compound, symmetry, functional, remark, result
CuLaRhZn, R3m, DFT (r2SCAN), -, orbital-resolved DOS at EF for La 5d (eV⁻¹ per La atom) 0.62; orbital-resolved DOS at EF for La 4f (eV⁻¹ per La atom) 0.070; orbital-resolved DOS at EF for Rh 4d (eV⁻¹ per Rh atom) 0.37; orbital-resolved DOS at EF for Cu 3d (eV⁻¹ per Cu atom) 0.084; orbital-resolved DOS at EF for Zn 3d (eV⁻¹ per Zn atom) 0.015
CuPSe, Pnma, DFT (r2SCAN), -, electron occupation of the 3d subshell per copper atom 9.7; occupied Cu 3d band centre relative to EF -2.75 eV; electron occupation of the 3p subshell per phosphorus atom 3.3; electron occupation of the 4p subshell per selenium atom 4.6; occupied Se 4p band centre relative to EF -4.05 eV
LaPd2ScSn2, P-3m1, DFT (r2SCAN), -, C11 180 GPa; C12 92.8 GPa; C13 46.8 GPa; C33 126 GPa; C44 37.7 GPa; C14 11.5 GPa
F4MnZn, P1, PBEsol+DMFT, not the ground state, largest long-lived d-shell local moment in the paramagnetic state 4.922 Bohr magnetons; maximum equal-time d-shell moment 4.930 Bohr magnetons